DFT results

r²SCAN run on orthorhombic La2LuSbO7 (Imma, no. 74) finished: mean Bader charge (La) = 2.17 e, mean Bader charge (Lu) = 2.22 e, mean Bader charge (Sb) = 3.06 e, mean Bader charge (O) = -1.37 e
r²SCAN run on Sr2GeO4 (I4/mmm) finished: mean Bader charge (Sr) = 1.59 e, mean Bader charge (Ge) = 2.50 e, mean Bader charge (O) = -1.42 e
r²SCAN run on V12AlAs3 (Pmmm) finished: mean Bader charge (V) = 0.39 e, mean Bader charge (Al) = -0.26 e, mean Bader charge (As) = -1.49 e
r²SCAN+U run on Na3Y2MoO6 (C2/m) finished: mean Bader charge (Na) = 0.87 e, mean Bader charge (Y) = 2.15 e, mean Bader charge (Mo) = 1.84 e, mean Bader charge (O) = -1.46 e
r²SCAN+rVV10 run on monoclinic IrSbXeF12 (Cc, no. 9) finished: mean Bader charge (Ir) = 2.51 e, mean Bader charge (Sb) = 3.39 e, mean Bader charge (Xe) = 1.30 e, mean Bader charge (F) = -0.60 e
r²SCAN run on triclinic Ni2GaSeS2 (P1, no. 1) finished: mean Bader charge (Ni) = 0.64 e, mean Bader charge (Ga) = 1.16 e, mean Bader charge (Se) = -0.69 e, mean Bader charge (S) = -0.87 e
r²SCAN run on hexagonal AgAuGa (P-6m2, no. 187) finished: mean Bader charge (Ag) = 0.13 e, mean Bader charge (Au) = -0.55 e, mean Bader charge (Ga) = 0.42 e
r²SCAN+rVV10 run on orthorhombic Cs2NaSbS4 (Fddd, no. 70) finished: mean Bader charge (Cs) = 0.84 e, mean Bader charge (Na) = 0.83 e, mean Bader charge (Sb) = 1.59 e, mean Bader charge (S) = -1.02 e
r²SCAN run on orthorhombic La2Ga3Ge (Pmm2, no. 25) finished: mean Bader charge (La) = 1.42 e, mean Bader charge (Ga) = -0.60 e, mean Bader charge (Ge) = -1.04 e
r²SCAN+rVV10 run on rhombohedral Sr2P2Se6 (R-3, no. 148) finished: mean Bader charge (Sr) = 1.55 e, mean Bader charge (P) = 0.41 e, mean Bader charge (Se) = -0.65 e
r²SCAN run on rhombohedral Zr4Ru2Rh (R-3m, no. 166) finished: mean Bader charge (Zr) = 1.44 e, mean Bader charge (Ru) = -2.12 e, mean Bader charge (Rh) = -1.52 e
r²SCAN run on orthorhombic Cs2Li14Pb3O14 (Immm, no. 71) finished: mean Bader charge (Cs) = 0.80 e, mean Bader charge (Li) = 0.88 e, mean Bader charge (Pb) = 2.02 e, mean Bader charge (O) = -1.43 e
r²SCAN+U run on CaFe4(PO4)4 (P-1) finished: mean Bader charge (Ca) = 1.65 e, mean Bader charge (Fe) = 1.76 e, mean Bader charge (P) = 3.89 e, mean Bader charge (O) = -1.52 e
r²SCAN+rVV10 run on orthorhombic La2MnInSe5 (Cmc2_1, no. 36) finished: mean Bader charge (La) = 1.83 e, mean Bader charge (Mn) = 1.02 e, mean Bader charge (In) = 0.84 e, mean Bader charge (Se) = -1.11 e
r²SCAN run on hexagonal LiGdSn (P6_3mc, no. 186) finished: mean Bader charge (Li) = 0.84 e, mean Bader charge (Gd) = 1.41 e, mean Bader charge (Sn) = -2.25 e
r²SCAN run on tetragonal VFe4Al3 (P4/mmm, no. 123) finished: mean Bader charge (V) = 1.00 e, mean Bader charge (Fe) = -1.49 e, mean Bader charge (Al) = 1.66 e
r²SCAN run on orthorhombic Cu2GaAl2 (Pmmn, no. 59) finished: mean Bader charge (Cu) = -1.54 e, mean Bader charge (Ga) = -0.05 e, mean Bader charge (Al) = 1.56 e
r²SCAN run on tetragonal HfCuGeAs (P4/nmm, no. 129) finished: mean Bader charge (Hf) = 1.67 e, mean Bader charge (Cu) = 0.11 e, mean Bader charge (Ge) = -0.63 e, mean Bader charge (As) = -1.15 e
r²SCAN run on hexagonal La10In3Te3 (P-62m, no. 189) finished: mean Bader charge (La) = 1.00 e, mean Bader charge (In) = -1.82 e, mean Bader charge (Te) = -1.53 e
r²SCAN+U run on monoclinic nickel(II) tungstate (NiWO4) (P2_1/c, no. 14) finished: mean Bader charge (Ni) = 1.40 e, mean Bader charge (W) = 3.23 e, mean Bader charge (O) = -1.16 e
r²SCAN run on tetragonal LiCaMnH8 (I-4, no. 82) finished: mean Bader charge (Li) = 0.91 e, mean Bader charge (Ca) = 1.53 e, mean Bader charge (Mn) = 0.70 e, mean Bader charge (H) = -0.39 e
r²SCAN run on cubic Ba2Ca6Pt (Fm-3m, no. 225) finished: mean Bader charge (Ba) = 0.63 e, mean Bader charge (Ca) = 0.37 e, mean Bader charge (Pt) = -3.48 e
r²SCAN+rVV10 run on rocksalt terbium antimonide finished: mean Bader charge (Tb) = 1.62 e, mean Bader charge (Sb) = -1.62 e
r²SCAN run on Ti2FeNiSb2 (R3m) finished: mean Bader charge (Ti) = 1.35 e, mean Bader charge (Fe) = -0.85 e, mean Bader charge (Ni) = -0.90 e, mean Bader charge (Sb) = -0.48 e